At the r2SCAN level, CaAu5Ge2 (space group Immm) shows a unit-cell volume (16 atoms) of 320.0 Å³ and a volume per atom of 20.00 Å³.
According to PBEsol, GaAlP2 (space group P3m1) has a unit-cell volume of 81.18 Å³ and a number of formula units Z of 1.
According to r²SCAN+U, calcia (CaO) has a unit-cell volume (Z = 4) of 110.2 Å³.
According to SevenNet-0+D3(BJ) (machine-learned potential), MgHfO3 (space group C2/m) has a unit-cell volume of 250.4 Å³ and a number of formula units Z of 4.
According to HSE06, MgAlSnN3 (space group Cc) has a unit-cell volume (24 atoms) of 301.4 Å³.
According to LDA, VSn (space group P213) has a unit-cell volume (Z = 4) of 136.5 Å³.
At the r²SCAN+rVV10 level, Y2CuSi (space group Amm2) shows a unit-cell volume of 176.2 Å³, a number of atoms in the cell of 8 and a volume per atom of 22.02 Å³.
According to PBEsol, In4Al3As2Sb5 (space group R3m) has a unit-cell volume (hexagonal axes, Z = 3) of 1275 Å³.